Simulation summary

MnCo2 (No. 164) by PBEsol => volume of the unit cell (Z = 1) 30.27 Å³, volume per atom 10.09 Å³
BiSF (P63mc) by r²SCAN => volume of the unit cell 130.6 Å³, number of atoms in the cell 6
Hf2TiTe6 (No. 164) by rev-vdW-DF2 => volume of the unit cell 268.0 Å³, number of atoms in the cell 9
CrFe5Cu2 (No. 139) by PET-OMat-S (machine-learned potential) => volume of the unit cell (Z = 2) 187.7 Å³
Ca16PtS15 (Im-3m) by r²SCAN => volume of the unit cell (Z = 2) 1482 Å³
NiRuF6 (No. 148) by PBE => volume of the unit cell (hexagonal axes) 310.6 Å³, number of formula units Z 3
V2PdSi2 (P4/mbm) by r²SCAN => volume of the unit cell (Z = 2) 133.3 Å³
Zr2GaN (No. 166) by r²SCAN => volume of the unit cell (hexagonal axes, Z = 3) 192.7 Å³, volume per atom 16.06 Å³
Lu2Cu2S2TeSe (No. 8) by r²SCAN => volume of the unit cell 357.0 Å³, number of formula units Z 2, volume per atom 22.31 Å³
Ni2BiTe (No. 99) by r²SCAN => volume of the unit cell (Z = 1) 84.68 Å³
Sn3Si4Ge7 (R3m) by LDA => volume of the unit cell (hexagonal axes, 42 atoms) 978.9 Å³
PtTe2 (platinum ditelluride) (No. 164) by PBEsol => volume of the unit cell (Z = 1) 72.78 Å³, volume per atom 24.26 Å³
SnGeSi14 (No. 111) by PBEsol => volume of the unit cell 335.3 Å³, number of formula units Z 1
Zr2AlN (No. 63) by r²SCAN => volume of the unit cell (Z = 4) 254.1 Å³
AlBP2 (No. 160) by PBE => volume of the unit cell (hexagonal axes) 194.3 Å³, number of formula units Z 3
CuCrTiO4 (No. 4) by r²SCAN+U => volume of the unit cell (Z = 2) 146.2 Å³
RbGa2TiSbO8 (No. 84) by r²SCAN => volume of the unit cell 624.0 Å³, number of formula units Z 4
MgHfNi2Bi2 (No. 115) by r²SCAN+rVV10 => volume of the unit cell 118.0 Å³, number of atoms in the cell 6, volume per atom 19.66 Å³
Ta2MoOs (Fm-3m) by r²SCAN => volume of the unit cell 260.1 Å³, number of atoms in the cell 16
PdCdF6 (No. 148) by PBEsol => volume of the unit cell (hexagonal axes, Z = 3) 328.8 Å³, volume per atom 13.70 Å³
Hf2MoPd (No. 123) by SCAN => volume of the unit cell (4 atoms) 70.49 Å³
La2TeS2 (No. 71) by r²SCAN+rVV10 => volume of the unit cell 357.4 Å³, number of atoms in the cell 10
CuAl7 (No. 65) by PBE => volume of the unit cell 254.0 Å³, number of atoms in the cell 16
IrPtCu2 (P4mm) by revTPSS => volume of the unit cell (4 atoms) 51.91 Å³, volume per atom 12.98 Å³